First-principles data

compound  space group  case  method  result
Rb2CrO3  C2/c  double counting: following, kelvin: 600  PBEsol+DMFT at 600 K  magnetic-ion PDOS normalized to the total DOS at the poorer DMFT gap edge (0 when the gap is absent or determined by a wide band) 69 %
NaBiCu2O4  Fmm2  double counting: following, kelvin: 600  PBEsol+DMFT at 600 K  magnetic-ion PDOS normalized to the total DOS at the poorer DMFT gap edge (0 when the gap is absent or determined by a wide band) 61 %
Zr2Fe3Al  R-3m  double counting: fixed, kelvin: 600  PBEsol+DMFT at 600 K with a fixed double counting  magnetic-ion PDOS normalized to the total DOS at the poorer DMFT gap edge (0 when the gap is absent or determined by a wide band) 0.0 %
hexagonal barium cobaltite  -  double counting: following, kelvin: 300  PBEsol+DMFT at 300 K  magnetic-ion PDOS normalized to the total DOS at the poorer DMFT gap edge (0 when the gap is absent or determined by a wide band) 0.0 %
TiFeCoGe  R-3m  double counting: fixed, kelvin: 600  PBEsol+DMFT at 600 K with a fixed double counting  magnetic-ion PDOS normalized to the total DOS at the poorer DMFT gap edge (0 when the gap is absent or determined by a wide band) 0.0 %
CoPd3  Pm-3m  double counting: fixed, kelvin: 600  PBEsol+DMFT at 600 K with a fixed double counting  magnetic-ion PDOS normalized to the total DOS at the poorer DMFT gap edge (0 when the gap is absent or determined by a wide band) 0.0 %; site-averaged persistent magnetic moment μ_Co in DMFT 1.9 Bohr magnetons
Lu2MnS4 thiospinel  -  double counting: following, kelvin: 600  PBEsol+DMFT at 600 K  magnetic-ion PDOS normalized to the total DOS at the poorer DMFT gap edge (0 when the gap is absent or determined by a wide band) 1 %
LaCo2B2  I4/mmm  double counting: fixed, kelvin: 600  PBEsol+DMFT at 600 K with a fixed double counting  magnetic-ion PDOS normalized to the total DOS at the poorer DMFT gap edge (0 when the gap is absent or determined by a wide band) 0.0 %
ScMn2FeIr4  Cmmm  double counting: fixed, kelvin: 600  PBEsol+DMFT at 600 K with a fixed double counting  magnetic-ion PDOS normalized to the total DOS at the poorer DMFT gap edge (0 when the gap is absent or determined by a wide band) 0.0 %
BeCoSiO4  I2_12_12_1  double counting: following, kelvin: 600  PBEsol+DMFT at 600 K  magnetic-ion PDOS normalized to the total DOS at the poorer DMFT gap edge (0 when the gap is absent or determined by a wide band) 90 %; site-averaged persistent magnetic moment μ_Co in DMFT 2.9 Bohr magnetons
SrMn2Sb2  I4/mmm  double counting: following, kelvin: 600  PBEsol+DMFT at 600 K  magnetic-ion PDOS normalized to the total DOS at the poorer DMFT gap edge (0 when the gap is absent or determined by a wide band) 16 %
NaCuCl3  Pnma  double counting: following, kelvin: 600  PBEsol+DMFT at 600 K  magnetic-ion PDOS normalized to the total DOS at the poorer DMFT gap edge (0 when the gap is absent or determined by a wide band) 0.0 %